With r²SCAN+rVV10 with HSE06 band edges, we obtain for Fm-3m SrO(100)/Pm-3m CsPbCl3(100) a valence offset (film less substrate) of -0.724 eV and a conduction offset (film less substrate) of 2.50 eV.